Calculated properties

Formula  Space group  Theory  Result
CsSbBr6  C2/m  r2SCAN+rVV10  nearest neighbours (Sb–Br) 2.57 Å; nearest neighbours (Cs–Br) 3.70 Å
ZrCuGaAl  Pmmm  r2SCAN  nearest neighbours (Cu–Al) 2.81 Å; nearest neighbours (Zr–Ga) 2.81 Å
GdPt3  Pm-3m  r2SCAN  nearest neighbours (Gd–Pt) 2.91 Å
Cu2PuBr6  P21/c  r2SCAN+rVV10  nearest neighbours (Cu–Br) 2.36 Å; nearest neighbours (Pu–Br) 2.77 Å
bismuth niobate  P-1  r2SCAN  nearest neighbours (Nb–O) 1.84 Å; nearest neighbours (Bi–O) 2.18 Å
Sc5PtAu2  Pbam  r2SCAN  nearest neighbours (Sc–Pt) 2.58 Å; nearest neighbours (Sc–Au) 2.70 Å
CuHfF6  C2/m  r2SCAN  nearest neighbours (Cu–F) 1.91 Å; nearest neighbours (Hf–F) 1.98 Å
Hf5Ru6Sn  Immm  r2SCAN  nearest neighbours (Hf–Ru) 2.77 Å; nearest neighbours (Ru–Sn) 2.81 Å